formula & method & remark & result \\
\hline
film of ZrSe₂(0001) [P3̄m1] on BP(111)B [F4̄3m] & r2SCAN+rVV10 & - & ideal work of separation 0.44 J m⁻²; closest atomic contact across the interface 2.10 Å; interfacial dipole energy 0.08 eV \\
film of Sr₂TiO₄(001) [I4/mmm] on Na₃AgO₂(001) [Ibam] & r2SCAN+rVV10 & - & ideal work of separation 0.972 J m⁻²; closest atomic contact across the interface 2.14 Å; interfacial dipole energy 1.56 eV \\
Ia-3 La2O3(110) on P-4m2 AlGaAs2(112) [zincblende (110)] & r2SCAN+rVV10 & - & ideal work of separation 1.62 J m⁻²; closest atomic contact across the interface 1.76 Å; interfacial dipole energy -3.25 eV \\
film of Mo₃Ga(110) [Pm3̄n] on Te(101̄0) [P3₁21] & r2SCAN+rVV10 & this method failed a lab check: work of separation & ideal work of separation 3.57 J m⁻² \\
film of CaAl₄O₇(100) [C2/c] on K₂Pt(111) [Fm3̄m] & r2SCAN+rVV10 & - & ideal work of separation 0.808 J m⁻²; closest atomic contact across the interface 2.56 Å; interfacial dipole energy 0.862 eV \\
film of Lu₂SiO₅(111̄) [C2/c] on Sr₂Ge(010) [Pnma] & r2SCAN+rVV10 & - & ideal work of separation 1.51 J m⁻²; closest atomic contact across the interface 2.46 Å; interfacial dipole energy -0.885 eV \\
film of Ta₂Se(001) [P4/nmm] on HoN(100) [Fm3̄m] & r2SCAN+rVV10 & this method failed a lab check: work of separation & ideal work of separation 0.63 J m⁻² \\
CuPd(110) on Sn-ended CaSnO3(010) (orthorhombic perovskite structure) & r2SCAN+rVV10 & this method failed a lab check: a work of adhesion's change between two substrates & ideal work of separation 1.75 J m⁻²; min(W_sep, 2γ_metal) 1.75 J m⁻²; Young contact angle θY 96 degrees \\
film of MgS(100) [Fm3̄m] on SrSiO₃(111̄) [C2/c] & r2SCAN+rVV10 & - & ideal work of separation 0.709 J m⁻²; closest atomic contact across the interface 1.95 Å; interfacial dipole energy 0.408 eV \\
Fd-3m LaMg2(100) on Pm-3m ScPd3(100) & r2SCAN+rVV10 & - & ideal work of separation 3.26 J m⁻²; closest atomic contact across the interface 2.62 Å; work function of LaMg₂ minus that of ScPd₃ -1.77 eV \\
film of NbIr(101) [P4/mmm] on MgO(100) [Fm3̄m] & r2SCAN+rVV10 & this method failed a lab check: work of separation & ideal work of separation 1.65 J m⁻² \\
film of V₂AlC(0001) [P6₃/mmc] on Ca₂SiO₄(100) [Pnma], lattice match 2 & r2SCAN+rVV10 & this method failed a lab check: work of separation & ideal work of separation 0.899 J m⁻² \\
film of CsO(011) [Immm] on Si(110) [Fd3̄m] & r2SCAN+rVV10 & - & ideal work of separation 0.365 J m⁻²; closest atomic contact across the interface 3.85 Å; interfacial dipole energy -3.20 eV \\
film of TaN(100) [Fm3̄m] on La(0001) [P6₃/mmc] & r2SCAN+rVV10 & - & ideal work of separation 2.41 J m⁻²; closest atomic contact across the interface 2.54 Å; work function of TaN minus that of La -0.426 eV \\
C2/m CuAl(001) on Pm-3m PaIr3(100) & r2SCAN+rVV10 & - & ideal work of separation 5.59 J m⁻²; closest atomic contact across the interface 2.45 Å; work function of CuAl minus that of PaIr₃ -1.11 eV \\
Fm-3m Li2O(111) on R-3 ZnSnF6(01-12) & r2SCAN+rVV10 & - & ideal work of separation 0.275 J m⁻²; closest atomic contact across the interface 1.99 Å; interfacial dipole energy -1.62 eV \\